Compound	Symmetry	Case	Theory	Remark	Result
rock-salt ZrC	Fm-3m	holes	r2SCAN + spin-orbit coupling	The undoped crystal's own electrons and holes change the coefficient by 10 μV/K or more up to 10²¹ per cm³ at 300 K, up to 10²¹ at 600 K and up to 10²¹ at 900 K, and the second set's often at heavier doping and lower temperature too. Those values, of which some even have their sign reversed, hang on the overlap, and on giving electrons and holes the same relaxation time. r2SCAN can close a real gap. HSE06 gives these bands no gap	Seebeck coefficient at 900 K (doping 1e+18 per cm³) -15 μV/K; Seebeck coefficient at 900 K (doping 1e+19 per cm³) -15 μV/K; Seebeck coefficient at 900 K (doping 1e+20 per cm³) -13 μV/K; Seebeck coefficient at 900 K (doping 1e+21 per cm³) 5 μV/K
CdSb4Te4	P-3m1	-	r2SCAN+D4	-	bulk modulus 35 GPa
Mo₄Na₆O₂₁U₂	P1̄	-	r²SCAN	-	formation energy -2.48 eV/atom
CuO₆Y₃	P1̄	Cu vacancy	HSE	further charges may be stable	transition level above valence band (+3/+1) 0.79 eV; transition level below conduction band (+3/+1) 1.46 eV; transition level above valence band (+1/-1) 1.24 eV; transition level below conduction band (+1/-1) 1.01 eV; transition level above valence band (-1/-3) 1.61 eV; transition level below conduction band (-1/-3) 0.65 eV
BGa₂InN₃P	Cm	-	PET-OMAD-S (machine-learned potential)	-	lowest optical phonon at the zone centre (negative if imaginary) -372.9 cm⁻¹
Cr₂FePtZr₈	C222	-	GGA-PBEsol	-	density 7.942 g/cm³; mean distance to the nearest neighbour 2.698 Å; lattice constant a 5.577 Å; lattice constant b 9.056 Å; lattice constant c 8.982 Å; mean distance from Fe to its 10 nearest neighbours 2.710 Å
PdAgGa2	P4/nmm	-	r²SCAN	-	volume 16.8 Å³/atom
Mo₂N₇Sr₅	P1̄	-	r²SCAN	-	energy above hull 0.0 meV/atom; cohesive energy 4.95 eV/atom; density 4.84 g/cm³
La₄N₂Se₂Te	C2/m	-	r2SCAN+rVV10	-	electrons per atom (filled shells, Te 5s) 1.7; band centre from the valence band top (filled shells, Te 5s) -10.04 eV; electrons per atom (filled shells, Te 5p) 4.5; band centre from the valence band top (filled shells, Te 5p) -1.69 eV; electrons per atom (filled shells, Se 4p) 4.7; band centre from the valence band top (filled shells, Se 4p) -1.62 eV
KLiF2	P4/nmm	-	r2SCAN+rVV10	-	depth of the self-trapped hole's level 4.57 eV; hole self-trapping energy 1.76 eV; hole hopping barrier 0.182 eV
amorphous Si47Te53	-	-	r2SCAN+rVV10	a learned potential made the glass; this method failed its lab check; its conductivities tend to be low	Allen-Feldman thermal conductivity (100 K) 0.123 W/(m K); Allen-Feldman thermal conductivity (150 K) 0.133 W/(m K); Allen-Feldman thermal conductivity (200 K) 0.139 W/(m K); Allen-Feldman thermal conductivity (250 K) 0.142 W/(m K); Allen-Feldman thermal conductivity (400 K) 0.146 W/(m K); Allen-Feldman thermal conductivity (500 K) 0.147 W/(m K)
Ag₂BeGeSe₄	I4̄	-	HSE06 + spin-orbit coupling	-	undoped Seebeck coefficient (a, 900 K) -610 μV/K; undoped Seebeck coefficient (c, 900 K) -627 μV/K